{"compound": "monoclinic magnesium nickel hydride", "space_group": "C2/c", "system": "at a temperature of 300 K", "method": "DFT (r2SCAN)", "phonon thermal conductivity (κph) [W/(m K)]": 3.2, "phonon thermal conductivity of the isotopically pure crystal [W/(m K)]": 3.3, "κL at 100 nm grain size [W/(m K)]": 2.6, "lattice component of thermal diffusivity [mm²/s]": 1.3, "CV/V [MJ/(m³ K)]": 2.48}
{"compound": "Y2GaSi3", "space_group": "Imm2", "method": "DFT (r2SCAN)", "elastic tensor component C11 [GPa]": 141, "elastic tensor component C12 [GPa]": 50.2, "elastic tensor component C13 [GPa]": 81.2, "elastic tensor component C22 [GPa]": 117, "elastic tensor component C23 [GPa]": 77.7, "elastic tensor component C33 [GPa]": 164}
{"compound": "BaSO4", "space_group": "Pnma", "method": "revPBE+D3", "remark": "of the electrons alone, at long wavelengths", "refractive index (RI)": 1.68, "double refraction": 0.0143, "experiment": "refractive index 1.64 (pigment), size of the birefringence 0.012 (baryte, single crystal, at 589 nm)"}
{"compound": "triclinic C5H11N13O7", "space_group": "P-1", "method": "r2SCAN+rVV10", "⟨V_Bader⟩(C) [Å^3]": 5.3, "⟨V_Bader⟩(H) [Å^3]": 2.3, "⟨V_Bader⟩(O) [Å^3]": 15.4, "⟨V_Bader⟩(N) [Å^3]": 12.0}
{"compound": "Mg8NiIn2", "space_group": "Immm", "method": "DFT (r2SCAN)", "resistivity–mean free path product along the worst axis [×10⁻¹⁶ Ω m²]": 15.3}
{"compound": "tetragonal Cs2UI5Cl", "space_group": "I4mm", "method": "hybrid DFT (HSE06)", "computed energy gap [eV]": 2.7}
{"compound": "trigonal Mg6Pd2Au", "space_group": "P-3m1", "method": "DFT (r2SCAN)", "imaginary part of the interband dielectric function at 0.5 eV": 43, "imaginary part of the interband dielectric function at 0.75 eV": 45, "imaginary part of the interband dielectric function at 1 eV": 28, "imaginary part of the interband dielectric function at 1.25 eV": 20, "imaginary part of the interband dielectric function at 1.5 eV": 17, "imaginary part of the interband dielectric function at 2 eV": 11}
{"compound": "R-3c Al2O3(0001) on Fm-3m GeTe(111)", "method": "r2SCAN+rVV10", "interfacial work of separation [J m-2]": 0.568, "shortest interatomic distance across the interface [angstrom]": 2.05, "interface dipole potential step ΔV [eV]": -0.0368}
{"compound": "tetragonal triiron aluminide", "space_group": "I4/mmm", "method": "DFT (r2SCAN)", "Al-site Vzz [×10²¹ V/m²]": 0.27, "ηQ(Al)": 0.00, "absolute value of eQV_zz/h at the aluminum nucleus [MHz]": 0.974, "Al NQR frequency ν_NQR (highest line) [MHz]": 0.292}
{"compound": "KTlHgSnTe4", "space_group": "I222", "method": "r2SCAN+rVV10", "mean force-constant self-term for K [N/m]": 29, "mean force-constant self-term for Tl [N/m]": 19, "mean force-constant self-term for Hg [N/m]": 53, "mean force-constant self-term for Sn [N/m]": 144, "mean force-constant self-term for Te [N/m]": 74}
{"compound": "orthorhombic CoPd2Te2", "space_group": "Ibam", "method": "DFT (r2SCAN)", "incompressibility [GPa]": 99}
{"compound": "KNiRhCl6", "space_group": "P312", "system": "neutral Rh interstitial, 27-atom cell", "method": "DFT (r2SCAN)", "remark": "doubtful", "maximum host-atom displacement Δr_max [angstrom]": 2.195}
{"compound": "monoclinic GaAl2B2N5", "space_group": "Cm", "system": "+1.8% [001]/[010] shear strain", "method": "DFT (r2SCAN)", "minimum optical phonon frequency ω_min at the Γ point (imaginary modes negative) [cm^-1]": 182.0}
{"compound": "Sc3Rh2", "space_group": "P4/mmm", "method": "DFT (r2SCAN)", "remark": "metallic, and in good metals electrons carry most of the heat", "Pugh's ratio B/G": 2.24, "longitudinal speed of sound [km/s]": 5.27, "transverse acoustic velocity [km/s]": 2.79, "average speed of sound [km/s]": 3.12, "T_Debye [K]": 353, "glass limit of κ_lat [W/(m K)]": 0.87}
{"compound": "tetragonal LiThPdGe2", "space_group": "I-4m2", "method": "DFT (r2SCAN)", "⟨V_Bader⟩(Li) [Å^3]": 3.2, "⟨V_Bader⟩(Th) [Å^3]": 23.6, "⟨V_Bader⟩(Pd) [Å^3]": 21.9, "⟨V_Bader⟩(Ge) [Å^3]": 22.2}
{"compound": "orthorhombic Hf3Nb3Pt2", "space_group": "Pmm2", "method": "DFT (PBEsol)", "formation enthalpy [eV atom⁻¹]": -0.5}